Calculated properties

Task: estimate the r²SCAN+U result for trigonal Ag₂FeGaO₄ (P3̄m1, no. 164).
Answer: mean phonon frequency (Ag) 123 cm-1, mean phonon frequency (Fe) 245 cm-1, mean phonon frequency (Ga) 229 cm-1 and mean phonon frequency (O) 451 cm-1

Q: What does r²SCAN give for tetragonal GdZnAsO (P4/nmm, no. 129)?
A: The mean phonon frequency (Gd) is 124 cm-1, the mean phonon frequency (Zn) is 135 cm-1, the mean phonon frequency (As) is 152 cm-1 and the mean phonon frequency (O) is 407 cm-1.

Task: estimate the r²SCAN result for Ga3SiCN3 (Pm).
Answer: mean phonon frequency (Ga) 240 cm-1, mean phonon frequency (Si) 488 cm-1, mean phonon frequency (C) 700 cm-1 and mean phonon frequency (N) 614 cm-1

Task: estimate the r²SCAN result for tetragonal Zr₂Ni₂GaBi (I4̄2d, no. 122).
Answer: mean phonon frequency (Zr) 173 cm-1, mean phonon frequency (Ni) 197 cm-1, mean phonon frequency (Ga) 163 cm-1 and mean phonon frequency (Bi) 115 cm-1

Q: What does r²SCAN give for orthorhombic Pt₃Cd (Cmmm, no. 65)?
A: The mean phonon frequency (Pt) is 109 cm-1 and the mean phonon frequency (Cd) is 144 cm-1.

Q: What does r²SCAN+U give for tetragonal NiRhTeO₆ (P4₂nm, no. 102)?
A: The mean phonon frequency is 396 cm-1, the Debye temperature of the mean phonon frequency is 759 K, the widest phonon gap is 82 cm-1, the zero point energy is 73.6 meV/atom and the isochoric specific heat at 298 K is 0.425 J/(g K).

Task: estimate the r²SCAN result for TmPtSb (F-43m).
Answer: mean phonon frequency 118 cm-1, Debye temperature of the mean phonon frequency 227 K, widest phonon gap 0 cm-1, zero point energy 22.0 meV/atom and isochoric specific heat at 298 K 0.150 J/(g K)

Q: What does r²SCAN+U give for rhombohedral CrWF₆ (R3̄, no. 148)?
A: The mean phonon frequency (Cr) is 344 cm-1, the mean phonon frequency (W) is 161 cm-1 and the mean phonon frequency (F) is 323 cm-1.